| formula | symmetry | method | remark | result |
|---|---|---|---|---|
| Hf3Rh2Co | P4/mmm | r2SCAN meta-GGA | doubtful: a missing or small moment may come from starting with too little spin, or none | density of states within about 0.4 eV of the Fermi energy 0.891 states/eV per atom |
| Al5N2Sb3 | Imm2 | HSE06 hybrid DFT | - | density of states within about 0.4 eV of the Fermi energy 0.110 states/eV per atom |
| Zn2Sn2PBi2Sb | P1 | r2SCAN meta-GGA | - | density of states within about 0.4 eV of the Fermi energy 0.053 states/eV per atom |
| MnCo | Pm-3m | DFT (PBEsol) | - | density of states within about 0.4 eV of the Fermi energy 0.926 states/eV per atom; spin polarization P close to the Fermi level 73.20 %; largest local magnetic moment (spin contribution) 2.631 μB |